Calculated properties

NaNi4O5 (C2/m), double counting: following, bands: r2scan, kelvin: 600 by r2SCAN+DMFT at 600 K, paramagnetic, with an assumed rate for phonons → electrical resistivity at 600 K from dynamical mean-field theory 405 uOhm cm